First-principles data

LaVxCo1−xO3 (x = 0.5) [Pnma, No. 62], statistically disordered mixed crystal; r²SCAN+U; ΔH_mix: -69.9 meV per atom; symmetric Margules parameter W: -1.397 eV per shared site; net magnetic spin moment μ_spin: 0.00 Bohr magnetons per atom; calculated density: 6.60 g/cm³; relative volume deviation from Vegard's law: 1.1 %
CuxAg1−xGaSe2 (x = 0.5) [I-42d, No. 122], statistically disordered mixed crystal; r²SCAN; ΔH_mix: 9.0 meV per atom; symmetric Margules parameter W: 0.143 eV per shared site; calculated density: 5.58 g/cm³; relative volume deviation from Vegard's law: -0.1 %
Ba5V2.5Co2.5O14 [C2/m], random alloy; r²SCAN+U; ΔH_mix: -89.6 meV per atom; symmetric Margules parameter W: -1.720 eV per shared site; net magnetic spin moment μ_spin: 0.23 Bohr magnetons per atom; calculated density: 5.77 g/cm³; relative volume deviation from Vegard's law: 0.4 %
WFeB [I4/mcm, No. 140], statistically disordered mixed crystal; r²SCAN (remark: The cell didn't keep the structure that is given, since the atoms of one kind of site moved 0.18 Å together, so its values are those of a distorted form); ΔH_mix: 116.3 meV per atom; symmetric Margules parameter W: 0.698 eV per shared site; net magnetic spin moment μ_spin: 0.78 Bohr magnetons per atom; calculated density: 12.68 g/cm³; relative volume deviation from Vegard's law: 2.9 %
Cu2CdSiSeS3 [Pmn2_1, No. 31], statistically disordered mixed crystal; r²SCAN; ΔH_mix: 5.7 meV per atom; symmetric Margules parameter W: 0.061 eV per shared site; calculated density: 4.62 g/cm³; relative volume deviation from Vegard's law: 0.0 %
ScxMo1−xN (x = 0.625) [Fm-3m, No. 225], statistically disordered mixed crystal; r²SCAN; ΔH_mix: -138.4 meV per atom; symmetric Margules parameter W: -1.181 eV per shared site; net magnetic spin moment μ_spin: 0.00 Bohr magnetons per atom; calculated density: 6.01 g/cm³; relative volume deviation from Vegard's law: -1.8 %